| formula | space group | theory | result |
|---|---|---|---|
| InBN2 | R3m, #160 | optB88-vdW | unit-cell volume (hexagonal axes, 12 atoms) 128.8 Å³ |
| Tl2PbO2 | Pna2_1, #33 | r2SCAN+rVV10 | cell volume V 450.2 Å³; number of formula units Z 4 |
| Cs2P4O11 | C2 | DFT-r2SCAN | unit cell volume 589.9 Å³; number of formula units Z 2 |
| NaSc2AsO6 | R3, #146 | DFT-r2SCAN | unit-cell volume (hexagonal axes, Z = 3) 339.9 Å³; volume per atom 11.33 Å³ |
| BiCdO2Cl | Cmcm | r2SCAN+rVV10 | unit cell volume 354.0 Å³; number of formula units Z 4 |
| K2Li4Te5 | Immm | DFT-r2SCAN | unit cell volume 634.9 Å³; number of atoms in the cell 22; volume per atom 28.86 Å³ |
| La2AgSi | Fm-3m, #225 | DFT (LDA) | conventional cell volume 395.5 Å³; number of atoms in the cell 16 |
| A15 V3Sn | - | DFT-HSE06 | unit cell volume (8 atoms) 118.4 Å³ |
| Cs2MgBrCl3 | Immm, #71 | revPBE0 | unit cell volume (Z = 2) 495.7 Å³ |
| wurtzite lanthanum nitride | - | DFT-PBE | conventional cell volume 88.44 Å³; number of formula units Z 2 |
| W12Po2Se11S11 | Cm, #8 | r2SCAN+D4 | unit cell volume (72 atoms) 1461 Å³; volume per atom 20.29 Å³ |
| Ti4Co3Cu | Pmmm, #47 | EAM (force field) | unit-cell volume 114.5 Å³; number of atoms in the cell 8 |